First-principles data

We ran PBEsol on LiO2Ta in R3m and found that its unit-cell volume (hexagonal axes, 12 atoms) is 114.2 Å³.

We ran r2SCAN on CdN2Si in Pna21 and found that its unit cell volume is 189.6 Å³ and its number of atoms in the cell is 16.